According to r²SCAN+rVV10, C$_{13}$H$_{14}$AgClN$_{2}$O$_{4}$S$_{2}$ (P$\bar{1}$, #2) has an elastic constant C$_{44}$ of 7.9 GPa, an elastic constant C$_{55}$ of 7.7 GPa, an elastic constant C$_{66}$ of 3.6 GPa, an elastic constant C$_{14}$ of 4.4 GPa, an elastic constant C$_{15}$ of -1.4 GPa and an elastic constant C$_{16}$ of -0.8 GPa. At the r²SCAN+rVV10 level, Be2(BO3)(OH)·H2O (P1) shows an elastic constant C$_{45}$ of -1.2 GPa, an elastic constant C$_{46}$ of -1.7 GPa and an elastic constant C$_{56}$ of 11.2 GPa. According to r²SCAN+U, Ba(VO)2(HSeO3)2(SeO3)2 (P21/c) has an elastic constant C$_{46}$ of 4.9 GPa. According to r²SCAN+rVV10, C$_{9}$H$_{6}$O$_{2}$ (P$\bar{1}$, #2) has an elastic constant C$_{45}$ of -3.8 GPa, an elastic constant C$_{46}$ of 2.3 GPa and an elastic constant C$_{56}$ of 1.2 GPa. At the r²SCAN level, Gd2GeO5 (C2/c) shows an elastic constant C$_{44}$ of 46.3 GPa, an elastic constant C$_{55}$ of 64.9 GPa, an elastic constant C$_{66}$ of 39.0 GPa, an elastic constant C$_{15}$ of -9.4 GPa, an elastic constant C$_{25}$ of -2.1 GPa and an elastic constant C$_{35}$ of 22.0 GPa. At the r²SCAN level, Ca3Rh (Pnma) shows an elastic constant C$_{11}$ of 64.5 GPa, an elastic constant C$_{12}$ of 27.1 GPa, an elastic constant C$_{13}$ of 27.2 GPa, an elastic constant C$_{22}$ of 48.5 GPa, an elastic constant C$_{23}$ of 16.7 GPa and an elastic constant C$_{33}$ of 44.6 GPa. At the r²SCAN level, NaYbP$_{2}$S$_{6}$ (P$\bar{1}$, #2) shows an elastic constant C$_{24}$ of -4.5 GPa, an elastic constant C$_{25}$ of 0.6 GPa, an elastic constant C$_{26}$ of -1.8 GPa, an elastic constant C$_{34}$ of -7.3 GPa, an elastic constant C$_{35}$ of -0.9 GPa and an elastic constant C$_{36}$ of 0.0 GPa. According to r²SCAN, Ca(OH)$_{2}$ (C2/c, #15) has an elastic constant C$_{46}$ of -8.2 GPa. According to r²SCAN+U, Mg5VO6 (C2/m) has an elastic constant C$_{11}$ of 346 GPa, an elastic constant C$_{12}$ of 86.0 GPa, an elastic constant C$_{13}$ of 79.3 GPa, an elastic constant C$_{22}$ of 345 GPa, an elastic constant C$_{23}$ of 79.0 GPa and an elastic constant C$_{33}$ of 351 GPa. At the r²SCAN+rVV10 level, RbYGeS$_{4}$ (P2$_{1}$/m, #11) (remark: elastically unstable) shows an elastic constant C$_{44}$ of 10.6 GPa, an elastic constant C$_{55}$ of 12.5 GPa, an elastic constant C$_{66}$ of -24.8 GPa, an elastic constant C$_{15}$ of -10.1 GPa, an elastic constant C$_{25}$ of 0.6 GPa and an elastic constant C$_{35}$ of 0.8 GPa. According to r²SCAN, Zr$_{2}$IrCu (Pmc2$_{1}$, #26) has an elastic constant C$_{11}$ of 221 GPa, an elastic constant C$_{12}$ of 128 GPa, an elastic constant C$_{13}$ of 134 GPa, an elastic constant C$_{22}$ of 223 GPa, an elastic constant C$_{23}$ of 138 GPa and an elastic constant C$_{33}$ of 163 GPa. At the r²SCAN+U level, Ta2WO6 (P42/mnm) shows an elastic constant C$_{11}$ of 322 GPa, an elastic constant C$_{12}$ of 249 GPa, an elastic constant C$_{13}$ of 150 GPa, an elastic constant C$_{33}$ of 396 GPa, an elastic constant C$_{44}$ of 83.4 GPa and an elastic constant C$_{66}$ of 260 GPa. According to r²SCAN, Sc5O5N (C2/m) has an elastic constant C$_{11}$ of 326 GPa, an elastic constant C$_{12}$ of 95.9 GPa, an elastic constant C$_{13}$ of 92.5 GPa, an elastic constant C$_{22}$ of 387 GPa, an elastic constant C$_{23}$ of 89.4 GPa and an elastic constant C$_{33}$ of 353 GPa. According to r²SCAN, Rh3Bi2S2 (C2/m) has an elastic constant C$_{11}$ of 136 GPa, an elastic constant C$_{12}$ of 59.1 GPa, an elastic constant C$_{13}$ of 39.4 GPa, an elastic constant C$_{22}$ of 114 GPa, an elastic constant C$_{23}$ of 51.8 GPa and an elastic constant C$_{33}$ of 92.5 GPa. According to r²SCAN, ScZr2Mn9 (C2) has an elastic constant C$_{44}$ of 63.1 GPa, an elastic constant C$_{55}$ of 51.3 GPa, an elastic constant C$_{66}$ of 68.6 GPa, an elastic constant C$_{15}$ of -3.3 GPa, an elastic constant C$_{25}$ of -2.0 GPa and an elastic constant C$_{35}$ of 1.6 GPa. According to r²SCAN, EuMgF4 (Cmcm) has an elastic constant C$_{11}$ of 158 GPa, an elastic constant C$_{12}$ of 16.0 GPa, an elastic constant C$_{13}$ of 59.6 GPa, an elastic constant C$_{22}$ of 69.2 GPa, an elastic constant C$_{23}$ of 23.4 GPa and an elastic constant C$_{33}$ of 131 GPa. At the r²SCAN level, La$_{3}$Fe$_{2}$Ga$_{9}$ (Immm, #71) shows an elastic constant C$_{44}$ of 52.8 GPa, an elastic constant C$_{55}$ of 61.2 GPa and an elastic constant C$_{66}$ of 56.3 GPa. According to r²SCAN, Y3InN (Pm-3m) has an elastic constant C$_{11}$ of 186 GPa, an elastic constant C$_{12}$ of 45.1 GPa and an elastic constant C$_{44}$ of 69.3 GPa. According to r²SCAN, Mg$_{2}$PdF$_{8}$ (C2/m, #12) has an elastic constant C$_{46}$ of -5.1 GPa. According to r²SCAN, CaRu$_{2}$Al$_{2}$B (P4/mmm, #123) has an elastic constant C$_{11}$ of 339 GPa, an elastic constant C$_{12}$ of 78.9 GPa, an elastic constant C$_{13}$ of 45.5 GPa, an elastic constant C$_{33}$ of 197 GPa, an elastic constant C$_{44}$ of 57.2 GPa and an elastic constant C$_{66}$ of 99.2 GPa. At the r²SCAN level, PdPtGa$_{2}$ (P2$_{1}$, #4) shows an elastic constant C$_{46}$ of 3.4 GPa. At the r²SCAN level, La3Mg3Pd2Pt (P-62m) shows an elastic constant C$_{11}$ of 86.5 GPa, an elastic constant C$_{12}$ of 49.6 GPa, an elastic constant C$_{13}$ of 57.7 GPa, an elastic constant C$_{33}$ of 95.1 GPa and an elastic constant C$_{44}$ of 30.0 GPa. According to r²SCAN, Ca$_{2}$AlRuO$_{6}$ (C2/m, #12) has an elastic constant C$_{46}$ of -3.0 GPa. At the r²SCAN level, YScIn$_{2}$O$_{6}$ (R3, #146) shows an elastic constant C$_{15}$ of -6.5 GPa.